Calculated properties

crystal	symmetry	system	method	remark	result	lab value
Y5Co4	C2/m	-	r²SCAN	-	Y 4d partial density of states at the Fermi level per eV per Y atom 0.52; Co 3d partial density of states at the Fermi level per eV per Co atom 0.37	-
MoTe2	P-6m2	Sb on Te's site, site 2h at 1/3 2/3 0.08	r2SCAN+rVV10 with HSE06 band edges	further charges may be stable	ε(0/-) − E$_v$ 0.13 eV; E$_c$ − ε(0/-) 1.14 eV	-
Al$_6$Se$_5$S	P3m1	-	r2SCAN+D3(BJ)	-	crystallographic density D$_x$ 3.354 g/cm³; avg. NN distance r$_{NN}$ 2.419 Å; unit-cell parameter a 3.709 Å; cell parameter along the c axis 24.47 Å; average distance from the Al site to its 4 nearest neighbors 2.457 Å	-
L12 Pt$_3$Ga	-	-	r²SCAN	-	bulk modulus K 241 GPa	-
Ba3SrGe2	Ibam	-	r²SCAN	-	energy above the hull (EAH) 54 meV atom⁻¹; cohesion energy 3.21 eV/atom; crystallographic density D$_x$ 4.53 g/cm³	-
barium orthogermanate	Ama2	-	GGA-PBEsol	-	formation energy -2.50 eV/atom	-
Pb$_2$CdSeTe$_2$	P-3m1	neutral tellurium vacancy defect (VTe), 24-site supercell, all Δμ = 0 relative to the elemental phases	HSE	-	defect formation enthalpy ΔH$_f$ 2.09 eV	-
ZnGa$_2$As$_2$	P3m1	-	r2SCAN+rVV10	-	formation energy -0.32 eV/atom	-
zinc cadmium thiocyanate	I-4	-	r²SCAN	-	calculated bandgap 3.93 eV	-
amorphous Zn52In48 oxide	-	-	r2SCAN+rVV10	a learned potential made the glass	dens. 6.423 g/cm³; Young's modulus E 108 GPa; mean cation coordination number 4.89; bond length averaged over all bonds 2.085 Å; energy of formation from the elements -1.66 eV/atom	-
beta-MnS	F-43m	-	SCAN	-	spin contribution to the Mn magnetic moment 4.11 μB	ordered moment 5 μB (β, zinc blende, for Mn)
SrAu2S2	I41/amd	Sr vacancy, in the growth that favours it most	r2SCAN+rVV10 with HSE06 band edges	further charges may be stable	defect formation energy of the 0 charge state for E$_F$ at the valence band edge 2.75 eV; defect formation energy of the -1 charge state for E$_F$ at the valence band edge 2.80 eV; defect formation energy of the -2 charge state for E$_F$ at the valence band edge 3.01 eV	-